compound, symmetry, method, result
Hg2 Nb6 Zn1, "I4/mmm, tetragonal", DFT (PBEsol), volume of the conventional unit cell (Z = 2) 319.7 Å³
Cu1 Ge8 N16 Zn7, "P1, triclinic", DFT (r2SCAN), volume of the conventional unit cell 362.6 Å³; number of formula units Z 1; volume per atom 11.33 Å³